Compound; Symmetry; Case; Method; Remark; Result
potassium lutetium double phosphate; P21/m; -; HSE06; -; "electronic permittivity 2.55; refractive index 1.60; birefringence 0.037; reflectance below the gap 0.053; electronic polarisability 16.4 Å³ per formula unit"
ordered Ba0.5Sr0.5Sc2InGa; Amm2; -; PET-OMat-S (machine-learned potential); -; volume 28.4 Å³ per atom
Al2B12H12; Fm-3; -; r2SCAN; -; "electron density of states mass 2.6 m_e; effective density of conduction states at 300 K 1e+20 per cm³; distance to the next conduction band 0.07 eV; hole mass 0.83 m_e; hole density of states mass 0.82 m_e; effective density of valence states at 300 K 1.9e+19 per cm³"
cesium nonachlorodithallate(III); R-3c; (01-12) slab, top layer half a layer of Cl, then Cs, from the bulk band edges; r2SCAN+rVV10; -; surface electron affinity 4.93 eV
IrNiSbO6; P42nm; -; r2SCAN+U; -; "nearest neighbours (Ir–O) 1.93 Å; nearest neighbours (Sb–O) 1.98 Å; nearest neighbours (Ni–O) 2.00 Å"
Sc2ZrF11 (scandium zirconium fluoride); Ibam; -; r2SCAN; -; energy of formation -3.81 eV per atom
Ca2NiAsN; P4/mmm; -; r2SCAN; -; "resistivity times mean free path along worst axis 87.2 ×10⁻¹⁶ Ω m²; spin polarisation of current -2 %"
Sn2Pb3S3Se2; R3m; P = 2 GPa; HSE06; -; calculated smallest direct gap 0.226 eV
Hf3Cu4Si2 (hafnium copper silicide); P-62m; -; r2SCAN; -; "field gradient Vzz (Hf) -8.54 ×10²¹ V/m²; field gradient's asymmetry (Hf) 0.26; quadrupole coupling size (Hf) 696 MHz; highest NQR line (Hf) 148 MHz; field gradient Vzz (Si) -1.56 ×10²¹ V/m²; field gradient's asymmetry (Si) 0.00"
PdSe5 (palladium selenide); P2/m; -; PBEsol; -; bulk modulus 54 GPa
Pd8In2P (palladium indium phosphide); Immm; -; r2SCAN; -; "mean Bader basin volume (Pd) 16.6 Å³; mean Bader basin volume (In) 14.8 Å³; mean Bader basin volume (P) 12.3 Å³"
Zr2Ta4Sn3C3 (zirconium tantalum tin carbide); C2/c; -; r2SCAN; -; states at the Fermi level 0.51 per eV per atom
B3NPAs(010) slab; Cm; 4.4 Å slab; SG4; doubtful: it includes the strain energy of another functional's geometry; surface energy 0.92 J/m²
FrNp2F8 (francium neptunium fluoride); C2/m; -; r2SCAN+U; -; "sizes of spin moments (with spin-orbit coupling, Np) 2.96 μB; net spin moment (with spin-orbit coupling) 6.74 μB per formula unit"
Y4Pt3Ga16; P4/mmm; -; r2SCAN; -; "interband ε2 (0.5 eV) 45; interband ε2 (0.75 eV) 29; interband ε2 (1 eV) 38; interband ε2 (1.25 eV) 35; interband ε2 (1.5 eV) 36; interband ε2 (2 eV) 30"
C16H10ClNO2; P-1; -; r2SCAN+rVV10; -; "energy above hull 278 meV/atom; cohesive energy 5.38 eV/atom; density 1.53 g/cm³"